- BaSnZn (C2/m): DFT (PBEsol) longitudinal acoustic velocity (polycrystalline average) 3.434 km/s, S-wave velocity of the polycrystalline material 2.102 km/s, elastic Debye temperature θD 228.4 K